Simulation summary

According to r²SCAN and r²SCAN+rVV10, K2SrCdSb2 (Pmc21) (remark: signs depend on the cell's orientation) has a Pockels tensor component r23 (electronic part) of 2.27 pm/V, a Pockels tensor component r42 (electronic part) of 1.80 pm/V, a Pockels tensor component r51 (electronic part) of -0.60 pm/V, a Pockels tensor component r33 (electronic part) of -3.63 pm/V and a Pockels tensor component r13 (electronic part) of -0.58 pm/V.

At the r²SCAN and r²SCAN+rVV10 level, InAgSiSe4 (I-4) (remark: signs depend on the cell's orientation) shows a Pockels tensor component r41 (electronic part) of -2.95 pm/V, a Pockels tensor component r63 (electronic part) of -2.91 pm/V, a Pockels tensor component r13 (electronic part) of 2.03 pm/V and a Pockels tensor component r51 (electronic part) of 2.06 pm/V.

At the r²SCAN level, RhSbS (P213) (remark: signs depend on the cell's orientation) shows a Pockels tensor component r41 (electronic part) of 0.43 pm/V.

At the r²SCAN level, ordered Mg0.5Zn0.5SiP2 (I-4) (remark: signs depend on the cell's orientation) shows a Pockels tensor component r63 (electronic part) of -2.63 pm/V, a Pockels tensor component r41 (electronic part) of -2.60 pm/V, a Pockels tensor component r13 (electronic part) of -0.16 pm/V and a Pockels tensor component r51 (electronic part) of -0.16 pm/V.

According to r²SCAN, Ag2HgSiS4 (I-42m) (remark: signs depend on the cell's orientation) has a Pockels tensor component r63 (electronic part) of 1.58 pm/V and a Pockels tensor component r41 (electronic part) of 1.73 pm/V.

According to r²SCAN, NaAlO2 (P41212) (remark: signs depend on the cell's orientation) has a Pockels tensor component r41 (electronic part) of 0.00 pm/V.

At the r²SCAN level, Hf2P2O12S (Cc) (remark: signs depend on the cell's orientation) shows a Pockels tensor component r11 (electronic part) of 0.13 pm/V, a Pockels tensor component r62 (electronic part) of 0.05 pm/V, a Pockels tensor component r23 (electronic part) of -0.23 pm/V, a Pockels tensor component r51 (electronic part) of 0.22 pm/V, a Pockels tensor component r53 (electronic part) of -0.10 pm/V and a Pockels tensor component r13 (electronic part) of 0.21 pm/V.

According to r²SCAN and r²SCAN+rVV10, BaAg2SiSe4 (I222) (remark: signs depend on the cell's orientation) has a Pockels tensor component r41 (electronic part) of -0.86 pm/V, a Pockels tensor component r52 (electronic part) of -0.81 pm/V and a Pockels tensor component r63 (electronic part) of -0.73 pm/V.

According to r²SCAN, BeZn3Se4 (I-42m) (remark: signs depend on the cell's orientation) has a Pockels tensor component r63 (electronic part) of 1.60 pm/V and a Pockels tensor component r41 (electronic part) of 1.62 pm/V.

According to r²SCAN and r²SCAN+rVV10, Ag2AsPSe4 (P1) (remark: signs depend on the cell's orientation) has a Pockels tensor component r22 (electronic part) of -3.46 pm/V, a Pockels tensor component r11 (electronic part) of -2.31 pm/V, a Pockels tensor component r43 (electronic part) of -1.02 pm/V, a Pockels tensor component r63 (electronic part) of -2.20 pm/V, a Pockels tensor component r32 (electronic part) of -0.78 pm/V and a Pockels tensor component r53 (electronic part) of -1.40 pm/V.